When GaAl3As3Sb in R3m is calculated with r2SCAN, the volume of the conventional unit cell (hexagonal axes) is 586.7 Å³, the number of formula units Z is 3 and the volume per atom is 24.44 Å³.
We ran r2SCAN+rVV10 on Y4Te3S4 in C2/m, no. 12 and found that its conventional cell volume (Z = 2) is 604.8 Å³.